Calculated properties

At the r2SCAN level, Mg2ScPaN4 [P2/m] shows a mean Bader basin volume (Mg) of 5.2 Å³, a mean Bader basin volume (Sc) of 8.9 Å³, a mean Bader basin volume (Pa) of 15.5 Å³ and a mean Bader basin volume (N) of 15.9 Å³. According to r2SCAN, MgZr$_{5}$Sb$_{3}$ [P6$_{3}$/mcm] has an elastic constant (C11) of 206 GPa, an elastic constant (C12) of 71.9 GPa, an elastic constant (C13) of 50.8 GPa, an elastic constant (C33) of 234 GPa and an elastic constant (C44) of 47.6 GPa. At the PBEsol level, Ba$_{2}$SrFeO$_{6}$ [Fm$\bar{3}$m] shows a bulk modulus of 113 GPa. According to r2SCAN+SOC, SrAgAuAl$_{3}$ [P6$_{3}$/mmc] (remark: doubtful: it includes the strain energy of another functional's geometry) has an energy of mixing from SrAg2Al3 and SrAu2Al3 in the P6/mmm structure of -0.363 meV/atom. According to r2SCAN+rVV10 with HSE06 band edges, P-3m1 Nd2O2S(0001) on P63/mmc WS2(0001) (remark: 4f levels left out) has a valence offset (film less substrate) of -0.08 eV and a conduction offset (film less substrate) of 2.30 eV. At the r2SCAN level, VWSi$_{2}$C$_{4}$ [P3m1] shows a lowest optical phonon at the zone centre (negative if imaginary) of 95.93 cm⁻¹. At the AK13 level, Ba2MgSb2 [Cmc21] shows a hole mass (harmonic mean over directions) of 0.520 m_e. According to HSE06, ZnRuTaO6 [P42nm] has a computed least direct gap of 2.21 eV. At the optB86b-vdW level, Ru2VGe [Fm-3m] shows a volume of 13 Å³ per atom. At the HSE06 level, Ta$_{3}$Ru [P4/mmm] shows a lowest optical phonon at the zone centre (negative if imaginary) of 121.5 cm⁻¹. According to r2SCAN+rVV10, ZnAuTe$_{2}$ [I$\bar{4}$2d] has a volume of 29 Å³ per atom. According to r2SCAN+U, Fr2KU2Si4O14 [Cmmm] has a computed band gap with spin-orbit coupling of 0.00 eV. According to PBEsol+DMFT, Ca$_{2}$Co$_{2}$N$_{3}$ [C2/m] (pressure: 10 GPa) has a largest lasting moment of a d shell in the paramagnet of 0.401 μB, a largest instantaneous moment of a d shell of 1.629 μB and a mass enhancement of the quasiparticles of 1.496. At the r2SCAN level, Y$_{2}$Mn$_{4}$Zn$_{3}$C$_{3}$ [C2/c] shows a resistivity times mean free path along worst axis of 60.8 ×10⁻¹⁶ Ω m². According to LDA, KIrAu3C6N6 [P312] has a density of states within about 0.4 eV of the Fermi level of 0.252 states/eV per atom. At the PET-MAD-S 1.6+D3(BJ) (machine-learned potential) level, Li$_{3}$PSe$_{4}$ [Pmn2$_{1}$] shows a volume of 22 Å³ per atom. According to PET-OMAD-S (machine-learned potential), Cd3SnSe4 [I-42m] has a lowest optical phonon at the zone centre (negative if imaginary) of 34.24 cm⁻¹. At the optPBE-vdW level, SnSi4Ge2C [Cm] (remark: without LO-TO splitting) shows a highest zone-center phonon frequency of 678 cm⁻¹. According to r2SCAN, LiNbO3-type ZnTiO3 [R3c] (at 300 K) has a lattice thermal conductivity of 5.3 W/(m K), an isotopically pure lattice thermal conductivity of 5.4 W/(m K), a lattice thermal conductivity in 100 nm grains of 3.7 W/(m K), a lattice thermal diffusivity of 1.7 mm²/s, an isochoric heat capacity of 3.12 MJ/(m³ K) and a heat capacity weighted anharmonic linewidth percent of frequency of 3.3. At the PBEsol level, a (101)-oriented surface of Rh$_{2}$In$_{2}$Sn [P4/mbm] (11.4-Å-thick slab) shows a surface energy of 1.3 J/m². According to r2SCAN, Y$_{2}$ScIrGa$_{3}$Ge$_{2}$ [Amm2] has a bulk modulus of 103 GPa. According to r2SCAN, CeCuSn [P6$_{3}$mc] has a states at Fermi level with spin-orbit coupling of 0.05 per eV per atom. According to HSE06, CePuIr2P2 [P-3m1] has a computed band gap of 0.0 eV. At the PET-OMat-S (machine-learned potential) level, Ba6MgZn2In3 [Immm] shows a formation energy of -0.3 eV per atom.